Simulation summary

When cinnabar-type mercury(II) telluride is calculated with WC, the unit cell volume (Z = 3) is 179.6 Å³ and the volume per atom is 29.93 Å³. When HgMg₂S₂Se (R3m) is calculated with PET-OMAD-S (machine-learned potential), the conventional cell volume (hexagonal axes) is 441.8 Å³, the number of formula units Z is 3 and the volume per atom is 24.55 Å³. When FrAcMnSe₃ (Cmcm) is calculated with r2SCAN+rVV10, the cell volume (Z = 4) is 849.1 Å³ and the volume per atom is 35.38 Å³. When AlGaAsSb (Cc) is calculated with PET-OMAD-S (machine-learned potential), the unit cell volume is 410.3 Å³ and the number of formula units Z is 4. When Fr2Pt3O8 (C2/m) is calculated with r2SCAN, the volume of the unit cell (Z = 2) is 461.8 Å³. When iron(III) oxychloride (FeOCl) (Pmm2) is calculated with r2SCAN+U, the unit cell volume is 56.67 Å³ and the number of formula units Z is 1. When LiCu₂VSe₄ (P4̄2m) is calculated with HSE06, the unit cell volume (8 atoms) is 197.7 Å³. We ran PET-OMat-S (machine-learned potential) on RbMnTe₂ (I4̄m2) and found that its unit cell volume (Z = 2) is 282.3 Å³.